r2SCAN + spin-orbit coupling gives tetragonal FeY2LaSr (space group P4/mmm) a MCA constant of -0.17 MJ/m³ and a MCA energy of -0.18 meV per magnetic atom. r2SCAN + spin-orbit coupling predicts that tetragonal CuMn2Hf3 (space group P4/mmm) has a MCA constant of 17.5 MJ/m³, a MCA energy of 5.8 meV per magnetic atom, an anisotropy field of 89 T, a κ (magnetic hardness) of 9.45, a theoretical maximum energy product of 49 kJ/m³ and a spin magnetisation of 0.50 T. r2SCAN + spin-orbit coupling gives tetragonal FeW3V4 (space group P4/mmm) a MCA constant of -1.79 MJ/m³ and a MCA energy of -0.42 meV per magnetic atom. r2SCAN + spin-orbit coupling predicts that monoclinic Pt5Pd2Ni5 (space group C2/m) has a MCA constant of 1.94 MJ/m³, a MCA energy of 0.39 meV per magnetic atom, an anisotropy field of 9.5 T, a κ (magnetic hardness) of 3.03, a theoretical maximum energy product of 53 kJ/m³ and a spin magnetisation of 0.52 T. r2SCAN + spin-orbit coupling predicts that monoclinic CrCoSe4 (space group C2/m) has a MCA constant of 0.18 MJ/m³, a MCA energy of 0.13 meV per magnetic atom, an anisotropy field of 1.8 T, a κ (magnetic hardness) of 1.90, a theoretical maximum energy product of 12 kJ/m³ and a spin magnetisation of 0.25 T. r2SCAN + spin-orbit coupling predicts that orthorhombic In3TiHf2 (space group Cmmm) has a MCA constant of 0.27 MJ/m³ and a MCA energy of 0.21 meV per magnetic atom. r2SCAN + spin-orbit coupling predicts that hexagonal V3TaTe8 (space group P-6m2) has a MCA constant of -5.50 MJ/m³, a MCA energy of -2.7 meV per magnetic atom and a spin magnetisation of 0.06 T. r2SCAN + spin-orbit coupling gives orthorhombic CrY2N3 (space group Immm) a MCA constant of 0.20 MJ/m³ and a MCA energy of 0.098 meV per magnetic atom. r2SCAN + spin-orbit coupling gives hexagonal ZnRu3Mn3P4 (space group P-6m2) a MCA constant of -1.00 MJ/m³ and a MCA energy of -0.31 meV per magnetic atom. r2SCAN + spin-orbit coupling predicts that hcp Pd has a MCA constant of -3.14 MJ/m³, a MCA energy of -0.29 meV per magnetic atom and a spin magnetisation of 0.35 T. r2SCAN + spin-orbit coupling gives FeCo4Pt3 (space group Immm) a MCA constant of 4.71 MJ/m³, a MCA energy of 0.61 meV per magnetic atom, an anisotropy field of 8.7 T, a κ (magnetic hardness) of 1.79, a theoretical maximum energy product of 366 kJ/m³ and a spin magnetisation of 1.36 T. r2SCAN + spin-orbit coupling predicts that rhombohedral Pt3MnCa2 (space group R-3m) has a MCA constant of -5.47 MJ/m³ and a MCA energy of -3.8 meV per magnetic atom. r2SCAN + spin-orbit coupling gives orthorhombic FeW3B3 (space group Cmcm) a MCA constant of 7.19 MJ/m³, a MCA energy of 3.2 meV per magnetic atom, an anisotropy field of 70 T, a κ (magnetic hardness) of 11.61, a theoretical maximum energy product of 13 kJ/m³ and a spin magnetisation of 0.26 T. r2SCAN + spin-orbit coupling predicts that rhombohedral CsFeC2O6 (space group R-3) has a MCA constant of 0.024 MJ/m³ and a MCA energy of 0.022 meV per magnetic atom. r2SCAN + spin-orbit coupling predicts that monoclinic MnLiKO2 (space group C2/m) has a MCA constant of 0.091 MJ/m³ and a MCA energy of 0.038 meV per magnetic atom. r2SCAN + spin-orbit coupling predicts that Mg2AlCr3S8 (space group R-3m) has a MCA constant of -0.10 MJ/m³ and a MCA energy of -0.057 meV per magnetic atom.